r²SCAN run on hexagonal PdPrSn (P-62m, hexagonal) finished: density of states at the Fermi level with spin-orbit coupling = 0.32 per eV per atom
r2SCAN+rVV10 with HSE06 band edges run on ML WSSe (Se side down) supported on Ru(10-11) (remark: this method failed a lab check: a barrier's change between two contacts, against spectra) finished: barrier height ΦBn = 0.995 eV, barrier height ΦBp = 0.935 eV
r2SCAN+rVV10 run on Mn2Au(001)/MgO(100) interface (remark: this method failed a lab check: work of separation) finished: separation work = 0.73 J/m2
r²SCAN run on AgAs3O8 (C2/m) finished: single-crystal elastic constant C11 = 114 GPa, single-crystal elastic constant C12 = 62.5 GPa, single-crystal elastic constant C13 = 29.9 GPa, single-crystal elastic constant C22 = 230 GPa, single-crystal elastic constant C23 = 37.9 GPa, single-crystal elastic constant C33 = 58.3 GPa